DFT-PBE predicts that hexagonal TaLiS2 (space group P63/mmc) has a unit-cell volume of 150.7 Å³ and a number of formula units Z of 2.
DFT (r2SCAN) gives monoclinic Tl2Cr3S6 (space group C2/m) a unit cell volume of 468.8 Å³ and a number of atoms in the cell of 22.